Simulation summary

Calculations on monoclinic iron(IV) fluoride [P2_1/c, No. 14] with r²SCAN+U+rVV10 yield a mean phonon frequency (Fe) of 328 cm-1 and a mean phonon frequency (F) of 313 cm-1.
With r²SCAN with HSE06 band edges, we obtain for Ga vacancy in Ca5Ga6O14 [Cmc21] (site 8b at 0.24 0.1 0.27) a zero phonon line (electron capture at charge -2) of 2.49 eV, a relaxation energy (electron capture at charge -2) of 1.36 eV, a mean phonon energy (electron capture at charge -2) of 49 meV, a lower bound on the Huang Rhys factor (electron capture at charge -2) of 28.0, a classical barrier to nonradiative capture (electron capture at charge -2) of 0.23 eV and an emission peak if radiative (electron capture at charge -2) of 1.13 eV.
Calculations on KIrHCl6 [P1] with r²SCAN+rVV10 yield a mean electron mass of 2.70 electron masses.
With HSE06, we obtain for an orthorhombic SrCaZnSb2(010) slab [Cmc2_1, No. 36] (top layer Sr, then Sb, from the bulk band edges) a surface ionization energy of 2.67 eV.
Calculations on Ca2CuFeO3S [P4/nmm] with r2SCAN yield a volume of 13.5 Å³ per atom.
With r²SCAN+U, we obtain for monoclinic CaV3O5 [P2_1/m, No. 11] a mean electron mass of 2.60 electron masses.
Calculations on hexagonal NdPdZn [P-62m, No. 189] with r2SCAN yield a volume of 20.8 Å³ per atom.
Calculations on monoclinic La2RuZn2 [C2/m, No. 12] with r2SCAN yield an elastic constant (C11) of 77.7 GPa, an elastic constant (C12) of 46.9 GPa, an elastic constant (C13) of 38.7 GPa, an elastic constant (C22) of 87.4 GPa, an elastic constant (C23) of 43.6 GPa and an elastic constant (C33) of 87.2 GPa.